DFT results

[r2SCAN+U] ahlfeldite (NiSeO3·2H2O): conduction-band density-of-states effective mass = 13 m_0, electron effective density of states (Nc) at 300 K = 1.2e+21 cm^-3, energy of the next same-spin conduction band above the lowest conduction band = 0.00 eV, hole effective mass = 12 m_0, hole density-of-states effective mass = 12 m_0, effective density of states for holes at T = 300 K = 1.1e+21 cm^-3
[r2SCAN + SOC] Sc7PBr12 in No. 148: valence-band spin-splitting energy = 0.00 meV, coefficient α of the SOC-induced valence-band spin splitting = 0.00 eV Å, spin-splitting energy ΔE (CB) = 0.00 meV, k-linear conduction-band spin-splitting coefficient = 0.00 eV Å
[r2SCAN] oP10-CrB4, at 300 K: third-order force as a percentage of the second-order force for classical thermal displacements = 13, four-phonon scattering as a percentage of all scattering of heat-carrying phonons = 3, coherences' conductivity κ_C as a percentage of total lattice thermal conductivity = 0.00
[r2SCAN] Cu2GaBS4 in No. 82: vibrational free energy F_vib at T = 50 K = 51 meV atom⁻¹, vibrational free energy F_vib at T = 100 K = 49 meV atom⁻¹, vibrational free energy F_vib at T = 200 K = 36 meV atom⁻¹, vibrational free energy F_vib at T = 298 K = 14 meV atom⁻¹, vibrational free energy F_vib at T = 600 K = -91 meV atom⁻¹, vibrational free energy F_vib at T = 1000 K = -287 meV atom⁻¹
[r2SCAN+rVV10] a-Ta0.36Zr0.28Y0.2Sc0.16O2 (remark: a learned potential made the glass): ε_∞ = 4.41, ε(0) = 21.5
[r2SCAN] ordered Sn0.4Ge0.6 in No. 166: E_f = 0.08 eV/atom
[r2SCAN + SOC] Hg3TeS2 in No. 9 (remark: The undoped crystal's own electrons and holes change the coefficient by 10 μV/K or more up to 10¹⁹ per cm³ at 300 K, up to 10²⁰ at 600 K and up to 10²⁰ at 900 K, and the second set's often at heavier doping and lower temperature too. Those values, of which some even have their sign reversed, hang on the gap, and on giving electrons and holes the same relaxation time. r2SCAN usually makes a gap too narrow): undoped σ/τ along the least conducting axis at 300 K = 0.55 ×10¹⁸ per Ω m s, undoped σ/τ along the least conducting axis at 600 K = 1.7 ×10¹⁸ per Ω m s, undoped σ/τ along the least conducting axis at 900 K = 3.2 ×10¹⁸ per Ω m s
[r2SCAN] ordered Ta1.5Nb0.5Rh2In in No. 38, -0.8% biaxial strain in the (010) plane: d_max from Nb to its first coordination shell = 3.331 Å, relative change in the (010) interplanar spacing = 0.786 %
[r2SCAN] Zr5ZnAs3 in No. 193: density of states at the Fermi level = 0.39 per eV per atom
[r2SCAN+U] Li4Mn3SnO8 in No. 12: conduction-band density-of-states effective mass = 4.6 m_0, electron effective density of states (Nc) at 300 K = 2.5e+20 cm^-3, energy of the next same-spin conduction band above the lowest conduction band = 0.27 eV, hole effective mass = 4.0 m_0, hole density-of-states effective mass = 10 m_0, effective density of states for holes at T = 300 K = 8.5e+20 cm^-3
[r2SCAN+rVV10] Fm-3m KF(100) on Pnma CsPbBr3(010): work of interfacial separation = 0.343 J m⁻², smallest cross-interface atomic separation = 2.47 Å, interface dipole Δ = -1.68 eV
[r2SCAN] Al2GeO4 in No. 40: average frequency weighted by the Al partial VDOS = 476 1/cm, average frequency weighted by the Ge partial VDOS = 184 1/cm, average frequency weighted by the O partial VDOS = 477 1/cm